Computed values

According to rVV10, CrAsS<sub>4</sub> (space group C2/m, #12) has a volume of the unit cell of 511.3 Å³ and a number of formula units Z of 4.
According to PBE+D3(BJ), Bi2InSbTe6 (space group Pm) has a volume of the unit cell (Z = 1) of 322.8 Å³ and a volume per atom of 32.28 Å³.